triclinic Hf2Zr5TaON7 in P1, no. 1, middle pair / HSE06 (remark: doubtful: it includes the strain energy of another functional's geometry) / E(pair) − E(isolated defects): 0.201 eV
triclinic B24AuSi7 in P1, no. 1, middle pair / LDA (remark: doubtful: it includes the strain energy of another functional's geometry) / E(pair) − E(isolated defects): -0.909 eV
rhombohedral Mn2Ag13Bi6O18 (manganese silver bismuth oxide) in R3m, no. 160, close pair / SevenNet-l3i5 (machine-learned potential) (remark: doubtful: it relaxed to a cell whose proportions differ from the given one's by over 8%) / E(pair) − E(isolated defects): 0.252 eV
trigonal Al21Si2P10As9 in P3, no. 143, far pair / PET-MAD-S 1.6 (machine-learned potential) / E(pair) − E(isolated defects): 0.082 eV